formula; symmetry; case; theory; remark; result
monoclinic HfZrS4 (hafnium zirconium sulfide); C2/m; evaluated at temperature T = 300 K; r2SCAN+rVV10; -; "intragranular κ_lat along the a axis (grain size 100 nm) 1.1 W/m-K; intragranular κ_lat along the b axis (grain size 100 nm) 7.0 W/m-K; lattice thermal conductivity κL of an individual 100 nm crystallite along the c axis 5.2 W/m-K"
orthorhombic LiEuO2 (lithium europium oxide); Pnma; -; DFT-r2SCAN; -; Eu magnetic moment 5.94 μ_B
rhombohedral KPrTe2(0001)/hexagonal MoTe2(0001) junction; -; -; r2SCAN+rVV10 with HSE06 band edges; 4f levels left out; "valence band offset Ev(KPrTe2) − Ev(MoTe2) 1.18 eV; conduction band offset Ec(KPrTe2) − Ec(MoTe2) 1.57 eV"
orthorhombic intermetallic HoZn2; Imma; -; DFT-r2SCAN; -; "plasma frequency along the a axis 4.9 eV; plasma frequency along the b axis 4.1 eV; ħω_p,c 3.8 eV"
Ga3BN4; Cm; -; DFT-HSE06; -; "theoretical direct band gap 3.67 eV; ρ 5.79 g/cc; formation energy ΔEcp relative to the most competing phases 281 meV atom⁻¹"
monoclinic AgZnGaS3 (silver zinc gallium sulfide); Cm; -; AFQMC on cohesion (with the RPA's size correction); -; "auxiliary-field QMC cohesive energy E_coh 3.47 eV per atom; correlation share of E_coh 42 %"
Cd0.5Mg0.5Te/InSb heterojunction, pseudomorphic on InSb(110); -; -; HSE06 with spin–orbit coupling; -; "valence band offset Ev(Cd0.5Mg0.5Te) − Ev(InSb) -1.090 eV; theoretical bandgap of Cd0.5Mg0.5Te 2.039 eV; theoretical bandgap of InSb 0.077 eV"
trigonal intermetallic CoAg; P-3m1; -; r2SCAN+rVV10; -; net spin moment 0.94 μB/atom
tetragonal triiron boride; I-42m; +3% biaxial strain parallel to (001); DFT-HSE06; -; theoretical Eg 0.00 eV
Ti3Al2; R-3m; -; DFT-r2SCAN; -; "real relative permittivity (n² − k²) at 633 nm 2.8; imaginary dielectric function ε2(633 nm) 22"
triclinic Mn2VS4 (manganese vanadium sulfide); P-1; evaluated at temperature T = 600 K; DFT-r2SCAN; -; "50% thermal conductivity accumulation frequency at 100 nm grain size 72 cm^-1; 90% thermal conductivity accumulation frequency at 100 nm grain size 165 cm^-1"
monoclinic MnVI4 (manganese vanadium iodide); P2/m; -; r2SCAN+U+rVV10; -; "Mn spin moment magnitude (with SOC) 4.61 μ_B; V spin moment magnitude (with SOC) 2.70 μ_B"
tetragonal LiIn2AsS2; I-4m2; -; r2SCAN+D3(BJ); -; V/N 24.1 Å^3/atom
tetragonal Ag2GaSnS4 (silver gallium tin sulfide); I-4; Sn-119 Moessbauer spectrometry; DFT-r2SCAN; -; "isomeric shift of Sn referred to CaSnO3 or SnO2 2.92 mm/s; Sn quadrupole splitting 0.20 mm/s; tin electric field gradient (Vzz) -2.36 ×10²¹ V/m²; η of the EFG at Sn 0.00"
triclinic SrRuF6 (strontium ruthenium fluoride); P-1; -; DFT-r2SCAN; -; "C44 29.9 GPa; C55 33.9 GPa; C66 25.0 GPa; C14 3.6 GPa; C15 2.9 GPa; C16 0.7 GPa"
Cs3AcNp2O9; P-3m1; -; r2SCAN+U; -; net spin moment 0.00 μB/atom
orthorhombic AuSn4(010) contact to cubic FeSi(100); -; -; r2SCAN+rVV10 with HSE06 band edges; this method failed a lab check: a barrier's change between two metals on one substrate; "electron barrier height 0.782 eV; hole barrier height 0.674 eV"
tetragonal intermetallic MgHfPtZn; P4_2/mmc; -; PET-OMat-S (machine-learned potential); -; energy difference ΔE with respect to the F-43m ordered configuration 28.32 meV atom⁻¹
beta-trisilicon tetranitride; -; Ga atom occupying a Si lattice site; DD-RSH-CAM; further charges may be stable; "(0/-1) thermodynamic transition level above the valence band edge 1.46 eV; (0/-1) thermodynamic transition level below the conduction band edge 5.46 eV"
α-tin(II) oxide; -; N atom occupying an O lattice site neighboring an In atom occupying a Sn lattice site; DFT-r2SCAN; -; "(0/-1) thermodynamic transition level above the valence band edge 0.18 eV; (-1/-2) thermodynamic transition level above the valence band edge 0.35 eV"
monoclinic CdGaCl5 (cadmium gallium chloride); C2/c; -; r2SCAN+rVV10; -; "energy above the ground-state hull 52 meV atom⁻¹; cohesion energy 2.92 eV per atom; ρ 3.13 g/cc"
orthorhombic Rb2Th2S5 (rubidium thorium sulfide); Cmce; evaluated at temperature T = 300 K; r2SCAN+rVV10; -; "κL,a 0.91 W/m-K; lattice thermal conductivity along [010] 2.0 W/m-K; κ_lat (c axis) 2.1 W/m-K"
cubic LaH2(111) contact to tetragonal Sr4As2O(001); -; -; r2SCAN+rVV10 with HSE06 band edges; this method failed a lab check: a barrier's change between two metals on one substrate; "electron barrier height -0.13 eV; hole barrier height 1.88 eV"
tetragonal Sr2CuMnO3S; P4/nmm; -; DFT-r2SCAN; -; DOS at the Fermi level 0.13 per eV per atom